Computed values

With r2SCAN meta-GGA, we obtain for HfZrMo₄O₁₆ (space group C2) ((001) in-plane biaxial strain of -1%) a first-shell Hf bond distance (max.) of 2.258 angstrom and a strain perpendicular to the (001) plane of 0.754 %.